Simulation summary

| formula | symmetry | theory | result |
|---|---|---|---|
| tetragonal Ba₂In₇Sn | P-4m2 | r2SCAN | mean Bader charge (Ba) 1.29 e; mean Bader charge (In) -0.30 e; mean Bader charge (Sn) -0.46 e |
| Mg8Ir2Cu | C2/m | r2SCAN | mean Bader charge (Mg) 1.47 e; mean Bader charge (Ir) -4.42 e; mean Bader charge (Cu) -2.95 e |
| monoclinic Zn₂BeCl₆ | C2/c | r2SCAN+rVV10 | mean Bader charge (Zn) 1.19 e; mean Bader charge (Be) 1.72 e; mean Bader charge (Cl) -0.68 e |
| triclinic C₁₃H₁₃Cl₃N₂OPt | P-1 | r2SCAN+rVV10 | mean Bader charge (N) -1.26 e; mean Bader charge (H) 0.10 e; mean Bader charge (Pt) 1.08 e; mean Bader charge (C) 0.22 e; mean Bader charge (O) -1.21 e; mean Bader charge (Cl) -0.47 e |
| triclinic Sm(NH₂SO₃)₃·2H₂O | P-1 | r2SCAN+rVV10 | mean Bader charge (Sm) 2.40 e; mean Bader charge (N) -1.38 e; mean Bader charge (H) 0.54 e; mean Bader charge (S) 3.92 e; mean Bader charge (O) -1.40 e |
| monoclinic Mn₅VCl₁₂ | C2/m | r2SCAN+U+rVV10 | mean Bader charge (Mn) 1.45 e; mean Bader charge (V) 1.45 e; mean Bader charge (Cl) -0.72 e |
| monoclinic Na₂Sn₃I₈ | C2/m | r2SCAN+rVV10 | mean Bader charge (Na) 0.86 e; mean Bader charge (Sn) 0.98 e; mean Bader charge (I) -0.59 e |
| monoclinic Sn₃WO₆ | C2/c | r2SCAN+rVV10 | mean Bader charge (Sn) 1.43 e; mean Bader charge (W) 3.07 e; mean Bader charge (O) -1.23 e |